Crystal; Symmetry; Method; Result
Mg2Zn3S3Se2; R3m; PET-MAD-S 1.6 (machine-learned potential); "unit-cell volume (hexagonal axes) 662.9 Å³; number of formula units Z 3"
RuIr; P4/mmm; MACE-MPA-0 (machine-learned potential); "unit-cell volume (2 atoms) 28.40 Å³; volume per atom 14.20 Å³"
C17H7BrMnNO4; P-1; r2SCAN+rVV10; "unit-cell volume 719.8 Å³; number of atoms in the cell 62; volume per atom 11.61 Å³"
Pd3CuAl4; R3; r²SCAN; unit-cell volume (hexagonal axes, Z = 3) 339.4 Å³
Y2SiGe3; C222_1; GGA-PBEsol; "unit-cell volume 493.1 Å³; number of atoms in the cell 24"
HfSeTe; P3m1; rev-vdW-DF2; unit-cell volume (Z = 1) 84.26 Å³
Ag4MnSeO6; C2/c; PBE+U; "unit-cell volume (48 atoms) 647.5 Å³; volume per atom 13.49 Å³"
zinc blende SiGe; -; GGA-PBEsol; "unit-cell volume 169.8 Å³; number of formula units Z 4"